[HSE06] Nb₆IrAl [No. 200]: volume of the conventional unit cell = 135.8 Å³, number of atoms in the cell = 8, volume per atom = 16.98 Å³
[r2SCAN+rVV10] GeTe [No. 36]: cell volume V (Z = 4) = 247.0 Å³
[PBEsol] MgIn₆Sn₂ [No. 164]: conventional cell volume = 229.0 Å³, number of formula units Z = 1
[LDA] AgCd₂GaSe₄ [No. 121]: volume of the conventional unit cell (Z = 2) = 402.6 Å³, volume per atom = 25.17 Å³